Computed values

Task: estimate the r2SCAN+rVV10 result for CuAu₂F₈ (P-1, #2).
Answer: electron mass 13° off the [10−1] direction 1.7 m₀, electron mass 10° off the [1−11] direction 5.0 m₀ and electron effective mass m_e* (19° off the b-axis) 9.4 m₀

Task: estimate the DFT (r2SCAN) result for PdCu2Ag (Fm-3m).
Answer: mean Bader atomic volume of palladium 16.4 Å3, mean Bader atomic volume of copper 11.5 Å3 and mean Bader atomic volume of silver 15.5 Å3

Task: estimate the r2SCAN+rVV10 result for In₃AsSe₃ (Cm, #8) (temp. 300 K).
Answer: median heat-carrier speed in the least thermally conductive direction 0.99 km s⁻¹ and median τ_ph (heat carriers, lowest-κ direction) 20 ps

Q: What does BEEF-vdW give for K₂TaNbO₆ (Cm, #8)?
A: The calculated band-gap energy is 2.54 eV.
As measured, KTa0.5Nb0.5O3 (alloy) has a band gap of 3.6 eV.

Q: What does r2SCAN+rVV10 give for amorphous Sn75Zn14In11 oxide (remark: a learned potential made the glass)?
A: The ρ is 6.59 g/cm^3.

Q: What does DFT-PBEsol give for bismuth substituting for tin in SrSn₂ (P-3m1, #164) (1 of 18 replaced)?
A: The density of electronic states g(E) within roughly 0.4 eV on either side of the Fermi level is 0.196 states/eV per atom.

Task: estimate the r2SCAN+rVV10 shifted to the HSE06 gap result for Cd₂SeS (P3m1, #156).
Answer: calculated optical absorption onset relative to E_g 0.05 eV, threshold energy for direct absorption of 10 per micrometer 3.40 eV, absorption coefficient at 589 nm from direct transitions 3.9 per μm and ideal solar cell efficiency for a 0.5 μm thick absorber with direct absorption only 26.1 %

Task: estimate the hybrid DFT (HSE06) result for Ta3Bi4 (I4/mmm).
Answer: calculated band-gap energy 0.00 eV

Q: What does DFT (r2SCAN) give for the (011) surface of Y3Mg2Au3In (Amm2) (ending in Y over Y and Au and, on the other side, ending in Au over Mg)?
A: The average surface energy is 1.21 J m⁻² and the tensile surface stress averaged over both faces and all in-plane directions is 0.6 N/m.

Task: estimate the PET-MAD-S 1.6 (machine-learned potential) result for Ir₇Al (Fm-3m, #225).
Answer: volume per atom 14.1 Å³/atom

Q: What does r2SCAN+U give for MnBO₃ (C2/c, #15) (temp. 600 K)?
A: The frequency at 50% cumulative lattice thermal conductivity is 137 cm^-1 and the frequency at 90% cumulative lattice thermal conductivity is 303 cm^-1.

Q: What does Boltzmann equation in r2SCAN give for LaIr₄Ge₃P₉ (R3, #146) (temperature: 300)?
A: The isotropic average of the lattice thermal conductivity at 300 K at the r2SCAN level is 17.4 W/(m K), the minimum over directions of the lattice thermal conductivity κ_l at 300 K from r2SCAN Boltzmann transport is 16.83 W/(m K), the κ_ph anisotropy ratio (max/min, 300 K, r2SCAN-BTE) is 1.10, the mean phonon Γ/ω (r2SCAN, 300 K) is 0.3 % and the proportion of κ_L due to wave-like phonon tunnelling at 300 K (Boltzmann equation, r2SCAN) is 0.57 %.

Q: What does PET-OMAD-S (machine-learned potential) give for TiMoPt₂Al₄ (Pmmm, #47)?
A: The enthalpy of formation is -0.62 eV per atom.

Task: estimate the RPBE result for Hf₂NiAl₃ (R-3m, #166) (remark: +1.57 eV on another face).
Answer: E_ad of C using RPBE 1.29 eV

Q: What does r2SCAN+rVV10 give for Ba₅H₄S₂ (R-3m, #166)?
A: The Ba 5d partial density of states at the Fermi level per eV per Ba atom is 0.65, the H 1s partial density of states at the Fermi level per eV per H atom is 0.024 and the S 3p partial density of states at the Fermi level per eV per S atom is 0.039.

Q: What does DFT (r2SCAN) give for Zr3MoMn8 (P1)?
A: The DOS at E_F is 0.87 per eV per atom.